Crystal & Symmetry & Functional & Result \\
\hline
tetragonal Heusler Rh$_{2}$FeSn & - & the RPA on formation and cohesion (on r2SCAN's orbitals) & cohesive energy in the random-phase approximation 5.15 eV/atom \\
Mg$_{2}$SeS & R3m & the RPA on formation and cohesion (on r2SCAN's orbitals) & cohesive energy in the random-phase approximation 3.56 eV/atom; RPA energy of formation ΔE$_{f}$ -1.60 eV/atom \\
PdRhO$_{2}$ delafossite & - & the RPA on formation and cohesion (on r2SCAN's orbitals) & cohesive energy in the random-phase approximation 4.21 eV/atom; RPA energy of formation ΔE$_{f}$ -0.67 eV/atom \\
Hf$_{4}$Al$_{3}$ & P6/mmm & the RPA on formation and cohesion (on r2SCAN's orbitals) & cohesive energy in the random-phase approximation 5.39 eV/atom; RPA energy of formation ΔE$_{f}$ -0.38 eV/atom \\
BiSb$_{2}$Te$_{4}$ & R-3m & the RPA on formation and cohesion (on r2SCAN's orbitals) & cohesive energy in the random-phase approximation 2.47 eV/atom; RPA energy of formation ΔE$_{f}$ -0.063 eV/atom \\
Hf3CuO & Cmcm & the RPA on formation and cohesion (on r2SCAN's orbitals) & cohesive energy in the random-phase approximation 6.09 eV/atom; RPA energy of formation ΔE$_{f}$ -1.14 eV/atom \\
TiCrAs & P-62m & the RPA on formation and cohesion (on r2SCAN's orbitals) & cohesive energy in the random-phase approximation 4.26 eV/atom \\